First-principles data

With r2SCAN+rVV10 shifted to the HSE06 gap, we obtain for Na3BiCl6 [R-3, No. 148] an index of refraction at 589 nm for light polarized perpendicular to the c-axis of 1.82 and a refractive index along the c axis at 589 nm of 1.87.
Calculations on C15H8ClFO2 [P-1, No. 2] with r2SCAN+rVV10 shifted to the HSE06 gap yield an index of refraction at 589 nm along a principal axis tilted 45° from b of 1.73, a principal refractive index at 589 nm (21° from a) of 1.88 and a refractive index at 589 nm at 39° to the c axis of 2.13.
With r2SCAN+rVV10 shifted to the HSE06 gap, we obtain for SrHg2Cl6 [C2/m, No. 12] a refractive index at 589 nm at 3° to the c axis of 1.83, an index of refraction along b at a wavelength of 589 nm of 1.89 and a 589 nm index of refraction with vibration direction approximately normal to (100) of 2.02.
With r2SCAN+rVV10 shifted to the HSE06 gap, we obtain for K2NiSb2 [Cmcm, No. 63] a refractive index n_a at 589 nm of 2.33, an index of refraction along b at a wavelength of 589 nm of 3.27 and a refractive index along the c axis at 589 nm of 4.38.
With r2SCAN shifted to the HSE06 gap, we obtain for Rb2CaV2O7 [P21/c, No. 14] a refractive index approximately perpendicular to (001) at a wavelength of 589 nm of 1.79, a principal refractive index at 589 nm (7° from a) of 1.86 and an index of refraction along b at a wavelength of 589 nm of 1.87.
With r2SCAN shifted to the HSE06 gap, we obtain for tetragonal Rb2KInF6 an index of refraction at 589 nm for light polarized perpendicular to the c-axis of 1.43 and a refractive index along the c axis at 589 nm of 1.44.
Calculations on NaTcCl4 [P-1, No. 2] with r2SCAN+rVV10 shifted to the HSE06 gap yield a refractive index approximately perpendicular to (001) at a wavelength of 589 nm of 2.13, a principal refractive index at 589 nm (27° from a) of 2.21 and an index of refraction at 589 nm along a principal axis tilted 3° from b of 2.25.
Calculations on Bi2Sn2S5 [P-3m1] with r2SCAN+rVV10 shifted to the HSE06 gap yield an index of refraction at 589 nm for light polarized perpendicular to the c-axis of 4.80 and a refractive index along the c axis at 589 nm of 4.28.
Calculations on RbBiAuCl6 [C2, No. 5] with r2SCAN+rVV10 shifted to the HSE06 gap yield a principal refractive index at 589 nm (41° from a) of 1.82, an index of refraction at 589 nm along a principal axis tilted 36° from b of 1.94 and an index of refraction at 589 nm along a principal axis tilted 54° from b of 1.96.
With r2SCAN+U+rVV10 shifted to the HSE06 gap, we obtain for MnPtCl6 [C2] a refractive index at 589 nm at 35° to the c axis of 2.14, a principal refractive index at 589 nm (15° from a) of 2.20 and an index of refraction along b at a wavelength of 589 nm of 2.20.
With r2SCAN+rVV10 shifted to the HSE06 gap, we obtain for CaAgCl4 [I41md] an index of refraction at 589 nm for light polarized perpendicular to the c-axis of 2.93 and a refractive index along the c axis at 589 nm of 3.38.
Calculations on CaHgCl2 [R-3m, No. 166] with r2SCAN+rVV10 shifted to the HSE06 gap yield an index of refraction at 589 nm for light polarized perpendicular to the c-axis of 2.03 and a refractive index along the c axis at 589 nm of 1.89.
With r2SCAN shifted to the HSE06 gap, we obtain for GeOSe [I212121, No. 24] a refractive index n_a at 589 nm of 2.24, an index of refraction along b at a wavelength of 589 nm of 2.38 and a refractive index along the c axis at 589 nm of 2.10.
Calculations on CaCeAg2Cl8 [P2/m, No. 10] with r2SCAN+rVV10 shifted to the HSE06 gap yield an index of refraction along b at a wavelength of 589 nm of 2.21, a principal refractive index at 589 nm (38° from a) of 2.78 and a refractive index at 589 nm at 36° to the c axis of 3.25.
With r2SCAN+U+rVV10 shifted to the HSE06 gap, we obtain for RbSrCrCl6 [P-31c, No. 163] an index of refraction at 589 nm for light polarized perpendicular to the c-axis of 1.71 and a refractive index along the c axis at 589 nm of 1.69.
With r2SCAN+U shifted to the HSE06 gap, we obtain for Mn2CrF6 [P42/mnm, No. 136] an index of refraction at 589 nm for light polarized perpendicular to the c-axis of 1.52 and a refractive index along the c axis at 589 nm of 1.53.
With r2SCAN+rVV10 shifted to the HSE06 gap, we obtain for Zn(NH3)2(NH2)Br [P21/c, No. 14] an index of refraction for 589 nm light polarized perpendicular to the bc-plane of 1.64, a refractive index along the c axis at 589 nm of 1.67 and an index of refraction along b at a wavelength of 589 nm of 1.68.
With r2SCAN+rVV10 shifted to the HSE06 gap, we obtain for Rb3PaSn2S6 [C2/m, No. 12] a refractive index n for 589 nm light polarised normal to (001) of 2.36, an index of refraction along b at a wavelength of 589 nm of 2.79 and a refractive index n_a at 589 nm of 2.80.
Calculations on KCeAgTe3 [P21/m, No. 11] with r2SCAN+rVV10 shifted to the HSE06 gap yield a refractive index at 589 nm at 44° to the c axis of 3.29, an index of refraction along b at a wavelength of 589 nm of 2.89 and a principal refractive index at 589 nm (26° from a) of 2.90.
Calculations on LiTaS3 [C2/m, No. 12] with r2SCAN shifted to the HSE06 gap yield a refractive index n for 589 nm light polarised normal to (001) of 3.38, a refractive index n_a at 589 nm of 4.15 and an index of refraction along b at a wavelength of 589 nm of 4.35.
With r2SCAN shifted to the HSE06 gap, we obtain for Sn(PO4)F [Pnma, No. 62] a refractive index n_a at 589 nm of 1.60, an index of refraction along b at a wavelength of 589 nm of 1.66 and a refractive index along the c axis at 589 nm of 1.64.
With r2SCAN shifted to the HSE06 gap with spin–orbit coupling, we obtain for Sr2BiNbO6 [P4mm, No. 99] an index of refraction at 589 nm for light polarized perpendicular to the c-axis of 2.22 and a refractive index along the c axis at 589 nm of 2.40.
Calculations on RbMn(NO2)3 [R3, No. 146] with r2SCAN+U shifted to the HSE06 gap yield an index of refraction at 589 nm for light polarized perpendicular to the c-axis of 1.75 and a refractive index along the c axis at 589 nm of 1.73.
Calculations on ordered Mg0.75Hg0.25O [Cmmm, No. 65] with r2SCAN shifted to the HSE06 gap yield a refractive index n_a at 589 nm of 2.10, an index of refraction along b at a wavelength of 589 nm of 2.05 and a refractive index along the c axis at 589 nm of 2.00.
Calculations on K2PuAs2O6 [C2/m, No. 12] with r2SCAN shifted to the HSE06 gap yield a refractive index at 589 nm at 4° to the c axis of 1.73, an index of refraction along b at a wavelength of 589 nm of 1.90 and a 589 nm index of refraction with vibration direction approximately normal to (100) of 1.91.
Calculations on Ba3AlF9 [Pnma, No. 62] with r2SCAN shifted to the HSE06 gap yield a refractive index n_a at 589 nm of 1.51, an index of refraction along b at a wavelength of 589 nm of 1.50 and a refractive index along the c axis at 589 nm of 1.52.
With r2SCAN shifted to the HSE06 gap, we obtain for tetragonal Tm2Ge2O7 an index of refraction at 589 nm for light polarized perpendicular to the c-axis of 1.84 and a refractive index along the c axis at 589 nm of 1.82.
Calculations on C7H3N3O4 [Pbcn] with r2SCAN+rVV10 shifted to the HSE06 gap yield a refractive index n_a at 589 nm of 2.08, an index of refraction along b at a wavelength of 589 nm of 2.23 and a refractive index along the c axis at 589 nm of 1.60.
Calculations on VRe2O9 [Cmc21, No. 36] with r2SCAN+U+rVV10 shifted to the HSE06 gap yield a refractive index n_a at 589 nm of 2.13, an index of refraction along b at a wavelength of 589 nm of 2.10 and a refractive index along the c axis at 589 nm of 2.12.
Calculations on CuGa2AsTe2 [I-4m2, No. 119] with r2SCAN+rVV10 shifted to the HSE06 gap yield an index of refraction at 589 nm for light polarized perpendicular to the c-axis of 3.61 and a refractive index along the c axis at 589 nm of 4.16.
Calculations on EuMgF4 [Cmcm, No. 63] with r2SCAN shifted to the HSE06 gap yield a refractive index n_a at 589 nm of 1.52, an index of refraction along b at a wavelength of 589 nm of 1.51 and a refractive index along the c axis at 589 nm of 1.52.
With r2SCAN+rVV10 shifted to the HSE06 gap, we obtain for MgCd2Se2S [Cmc21] a refractive index n_a at 589 nm of 2.43, an index of refraction along b at a wavelength of 589 nm of 2.43 and a refractive index along the c axis at 589 nm of 2.44.